| crystal | space group | theory | energy difference E(lowest other structure found) − E(crystal) [meV per atom] |
|---|---|---|---|
| orthorhombic Sc2Fe3Ga4 | #69 | a search for other structures (r²SCAN, from learned potentials' guesses) | 1 |